compound  space group  method  remark  result
monoclinic FeO₃Sb  Pm  DFT (PBEsol)  not the ground state  unit-cell volume (Z = 1) 66.94 Å³
monoclinic AlBaCu₂  C2/m  r2SCAN meta-GGA  -  cell volume V 183.3 Å³; number of formula units Z 2; volume per atom 22.92 Å³
tetragonal LaNO₄  I4₁/amd  SevenNet-l3i5 (machine-learned potential)  -  unit-cell volume 301.2 Å³; number of atoms in the cell 24
orthorhombic MoSi₂Ta₃  Fmm2  r2SCAN meta-GGA  -  volume of the conventional unit cell (Z = 4) 375.9 Å³
cubic Co₇Ge₆Zr₄  Im3̄m  DFT (PBE)  -  volume of the conventional unit cell 489.1 Å³; number of formula units Z 2
Zr3SnO8  I-42m  r2SCAN meta-GGA  -  cell volume (24 atoms) 273.5 Å³
trigonal CrN₂W  P3m1  DFT (PBEsol)  -  cell volume (4 atoms) 43.48 Å³; volume per atom 10.87 Å³
wurtzite GaN  P63mc  SevenNet-l3i5 (machine-learned potential)  -  unit cell volume (4 atoms) 46.91 Å³; volume per atom 11.73 Å³